Simulation summary

formula	space group	case	method	median phonon MFP for thermal transport [nm]	median speed of heat-carrying phonons [km s⁻¹]	median lifetime of the phonons responsible for heat conduction [ps]
cubic ReTeS	F-43m, no. 216	temperature: 600 K	DFT-r2SCAN	58	2.2	25
VP2O7	Fdd2	at 300 K	r2SCAN+U	7.5	2.7	2.8
cubic CuFeCr4Se8	F-43m, no. 216	temperature: 300 K	DFT-r2SCAN	150	2.4	36
Mg2GeO4	Pnma	at 600 K	DFT-r2SCAN	13	4.0	3.0
orthorhombic BaTm2S4	Pnma, no. 62	temperature: 300 K	r2SCAN+rVV10	47	2.2	20
rock-salt CaO	Fm-3m	at 300 K	DFT-r2SCAN	34	4.7	6.8
monoclinic SnTeSe4	P2/m, no. 10	temperature: 600 K	r2SCAN+rVV10	17	1.9	7.9
monoclinic FeTaTe3	P21/m, no. 11	temperature: 300 K	r2SCAN+rVV10	46	1.6	26
orthorhombic LiZnPO4 (lithium zinc phosphate)	Pna21, no. 33	temperature: 300 K	DFT-r2SCAN	77	2.8	27
trigonal BaGeTeO6	P312, no. 149	temperature: 600 K	DFT-r2SCAN	11	2.8	4.7
tetragonal NiAl2S4	P4122, no. 91	temperature: 300 K	DFT-r2SCAN	160	4.3	35
tetragonal AgAlGeO4	I-4, no. 82	temperature: 300 K	DFT-r2SCAN	15	2.1	8.2
monoclinic Ho2CuB4O10	P21/c, no. 14	temperature: 300 K	DFT-r2SCAN	74	3.5	22
rhombohedral LuBiO2	R-3m, no. 166	temperature: 600 K	DFT-r2SCAN	6.6	2.3	3.1
InGaN2	I-42d	at 300 K	DFT-r2SCAN	230	3.4	65
trigonal Ca2Ga2O2Se3	P-3m1, no. 164	temperature: 300 K	r2SCAN+rVV10	52	2.4	21